formula	space group	theory	remark	result
cubic Cu₄PdU	F-43m	DFT-PBEsol	-	unit cell volume 333.0 Å³; number of formula units Z 4
cubic AgCuScSi	F-43m	PET-MAD-S 1.6 (machine-learned potential)	-	cell volume V (16 atoms) 247.2 Å³; volume per atom 15.45 Å³
rhombohedral CaFe₂HfO₆	R3	hybrid DFT (HSE06)	not the ground state	unit cell volume (hexagonal axes) 347.9 Å³; number of formula units Z 3; volume per atom 11.60 Å³
La7Nb3W4O30	P-1	hybrid DFT (HSE06)	-	volume of the unit cell (44 atoms) 579.5 Å³; volume per atom 13.17 Å³
tetragonal Pt₄Ti₅W	P4/mmm	DFT-PBEsol	-	unit-cell volume (Z = 1) 153.6 Å³
rhombohedral Al₈Ca₃Mg	R3m	DFT (r2SCAN)	-	volume of the unit cell (hexagonal axes) 739.1 Å³; number of formula units Z 3; volume per atom 20.53 Å³
Sr2MnSi2O7	P-421m	r2SCAN+U	-	unit-cell volume 342.0 Å³; number of atoms in the cell 24
trigonal CsF₆HfK	P3m1	WC	-	unit-cell volume 155.3 Å³; number of formula units Z 1
MgGa2Te4	P-42m	PBEsol+D3	-	unit cell volume 216.1 Å³; number of formula units Z 1
orthorhombic Ge₃Si₂Sn	Pmn2₁	SevenNet-l3i5 (machine-learned potential)	-	cell volume V 290.5 Å³; number of atoms in the cell 12
W3C	Pnma	DFT-PBEsol	-	conventional cell volume (16 atoms) 206.0 Å³
monoclinic CsLiSO₃·2H₂O	Cm	DFT (r2SCAN)	-	volume of the unit cell (24 atoms) 304.3 Å³